According to r2SCAN, the (10-10) surface of Ti2GaC MAX phase (space group P63/mmc) (remark: on (10−10), with the saddle 0.54 eV below the gas) has a barrier to splitting gaseous H2O in r2SCAN of 0.00 eV.

According to r2SCAN, CaNi<sub>7</sub>Pt<sub>56</sub>(111) surface (space group Fm-3m) (remark: on the CaNi3Pt12 side of (111), with the saddle 0.17 eV below the gas) has a barrier to splitting gaseous H2O in r2SCAN of 0.00 eV.